{"formula": "Sc3AlN4", "sg": "Amm2", "xc": "HSE06", "average distance from Sc to its 4 nearest neighbors [angstrom]": 2.083}